C5H4N2O5Pb(10-1) in P2_1/c, #14, top layer H (out of CHN), then half a plane of Pb2H2O2, CN (out of CHN) and H2O2
functional: r²SCAN+rVV10
energy of occupied surface states above the valence band maximum: 0.24 eV
mean in-plane tensile surface stress: 0.2 N/m

Ni3Ir2 in R-3m, #166
functional: r²SCAN
bulk modulus B0: 262 GPa

Sr8MgPt2 in C2/m, #12
functional: r²SCAN
unscreened plasma frequency: 2.07 eV
RMS Fermi velocity: 2.69 ×10⁵ m/s
product of resistivity and mean free path: 34.1 ×10⁻¹⁶ Ω m²
ħω_p,min: 1.97 eV
maximum plasma energy ħω_p: 2.24 eV
resistivity scaling figure of merit ρλ for the best axis: 30.1 ×10⁻¹⁶ Ω m²

PbMgF6 in R-3, #148, electrons
functional: r²SCAN+SOC
thermopower S with 1e+18 carriers/cm³ at room temperature: -471 μV/K
thermopower S with 1e+19 carriers/cm³ at room temperature: -276 μV/K
thermopower S with 1e+20 carriers/cm³ at room temperature: -109 μV/K
thermopower S with 1e+21 carriers/cm³ at room temperature: -27 μV/K

Zr3Si2AsS3 in Pmmn, #59
functional: r²SCAN
V/N: 17.4 Å3/atom

CsRbLi2Cd2Te4 in C222, #21
functional: MS2
remark: doubtful: it includes the strain energy of another functional's geometry
ΔHf: -0.92 eV atom⁻¹

RbSbF5 in P1, #1
functional: r²SCAN
energy above hull (E_hull): 29 meV per atom
cohesive energy: 3.84 eV atom⁻¹
calculated density: 3.96 g/cc
energy of formation including the spin-orbit interaction: -2.732 eV atom⁻¹

cubic BaZrO3 in Pm-3m, interstitial Zr
functional: r²SCAN with HSE06 band edges
remark: further charges may be stable
number of unpaired electrons in the +4 charge state: 0.00
number of unpaired electrons in the +3 charge state: 1
number of unpaired electrons in the 0 charge state: 2
number of unpaired electrons in the -1 charge state: 3
number of unpaired electrons in the -2 charge state: 0.00

Li2CoCr2O6 in C2/m, #12
functional: r²SCAN+U
saturation magnetic polarisation Js: 0.57 T
Fermi-level spin polarization: 100 %

Li2O in Fm-3m, +4.5% uniaxial strain along [111]
functional: HSE06@PBE
computed lowest direct band-gap energy E_dir: 6.791 eV

AcOsAl4Si2 in P4/mmm, #123
functional: r²SCAN
average Bader charge of Ac: 1.60 e
average Bader charge of Os: -5.00 e
average Bader charge of Al: 1.78 e
average Bader charge of Si: -1.86 e

ZnAl4As4Se in R3m, #160, holes
functional: r²SCAN+SOC
maximum power factor divided by relaxation time at room temperature: 3.7 ×10¹⁰ W/(m K² s)

cubic ZrC(100)/cubic CoGa(110)
functional: r²SCAN+rVV10
work of separation W_sep: 2.24 J m⁻²
minimum atom–atom distance between film and substrate: 1.97 Å
work function of ZrC minus that of CoGa: -0.839 eV

Fe2VS3 in P2_1/m, #11
functional: r²SCAN+rVV10
average Bader charge of Fe: 0.75 e
average Bader charge of V: 1.33 e
average Bader charge of S: -0.94 e

double perovskite barium magnesium tungstate
functional: r²SCAN
average on-site IFC (Ba): 120 N/m
average on-site IFC (Mg): 135 N/m
average on-site IFC (W): 624 N/m
average on-site IFC (O): 195 N/m

hexagonal Ti2AlC(0001) on a hexagonal ZnO(10-10) substrate
functional: r²SCAN+rVV10 with HSE06 band edges
remark: this method failed a lab check: a barrier's change between two metals on one substrate
ΦBn: 0.02 eV
ΦBp: 2.50 eV

Co2PS3 in P2_1, #4
functional: r²SCAN
shear elastic modulus: 95.6 GPa
modulus of elasticity: 232 GPa
Poisson's ratio: 0.21
calculated density: 4.99 g/cc
bulk modulus −V(∂P/∂V): 134 GPa
universal anisotropy index A^U: 0.31

La2Rh4Si4ON in P4/mmm, #123, 1 + 1 superlattice
functional: TM
density of states within about 0.4 eV of the Fermi energy: 0.391 states/eV per atom

Tl3NbS4 in I-43m, #217
functional: r²SCAN+rVV10 shifted to the HSE06 gap
long-wavelength limit of the optical refractive index n∞: 2.66
optical dielectric constant: 7.05
refractive index at a wavelength of 589 nm: 2.89
reciprocal dispersive power: 8.7
direct optical absorption onset E_onset at 1 μm⁻¹: 3.13 eV
computed optical absorption onset relative to Eg: 0.00 eV

La3IrGa in P-1, #2
functional: r²SCAN
occupation n_4s per Ga atom: 1.2
DOS-weighted average of E − EF over occupied Ga 4s states: -5.89 eV
occupation n_4p per Ga atom: 2.2
DOS-weighted average of E − EF over occupied Ga 4p states: -1.41 eV

Pb8Te in I4/mmm
functional: PBEsol
lowest zone-center optical phonon frequency (negative if imaginary): 30.32 1/cm

TlH3Cl6 in R3m, #160
functional: HSE06
computed direct band gap: 3.15 eV
computed Eg (with SOC): 3.01 eV
computed spin-orbit-corrected direct band-gap energy: 3.17 eV

SrNi4As3 in P4/mmm, #123
functional: r²SCAN
bulk modulus B0: 94 GPa

Rb3Ce2YTe6 in C2/m, #12, at 300 K
functional: r²SCAN+rVV10
lattice thermal conductivity along the a axis within a single 100 nm grain: 2.1 W/m-K
κL ∥ b (within one 100 nm grain): 1.9 W/m-K
intragrain lattice thermal conductivity along c for a grain size of 100 nm: 1.4 W/m-K

Mg6NiBi2 in P-62m, #189
functional: r²SCAN
bulk modulus B0: 46 GPa

Sr2PtCoSi2 in P-4m2, #115
functional: PBEsol
density of states within about 0.2 eV of the Fermi energy: 0.490 states/eV per atom
modulus of rigidity (Hill average): 30.10 GPa
Young's modulus (Voigt–Reuss–Hill average): 70.68 GPa
stiffness matrix element C11: 112.9 GPa
stiffness matrix element C12: 30.38 GPa
stiffness matrix element C13: 21.18 GPa

BaB2Se6 in Cmce, neutral Ba vacancy, Ba-rich
functional: r²SCAN
formation energy before geometry optimization: 6.98 eV

cubic AlP(100)/cubic CdS(110)
functional: r²SCAN+rVV10
work of separation W_sep: 1.23 J m⁻²
minimum atom–atom distance between film and substrate: 2.15 Å
interface dipole barrier: 1.17 eV

zinc phosphate in P2_1/c, #14
functional: r²SCAN
band gap pressure coefficient: 43.5 meV/GPa
computed band-gap deformation potential dE_g/d ln V: -3.68 eV
computed volume deformation potential of the minimum direct band gap: -5.73 eV
bulk modulus −V(∂P/∂V): 84.7 GPa

CdAlSbTe in R3m, #160, on the lattice of CdAlBiTe
functional: mBEEF
computed band-gap energy: 1.20 eV

MoCo3Si5 in I-4m2
functional: r²SCAN
stiffness matrix element C33: 297.1 GPa
stiffness matrix element C44: 97.71 GPa
Poisson's ratio (Voigt–Reuss–Hill average): 0.305
aggregate compressional wave velocity VP: 7.456 km s⁻¹
polycrystalline shear wave velocity: 3.952 km s⁻¹
Debye temperature ΘD from the average sound velocity: 557.8 K

BaSc35As25S10 in Pmm2, #25
functional: r²SCAN
shear elastic modulus: 59 GPa
modulus of elasticity: 144 GPa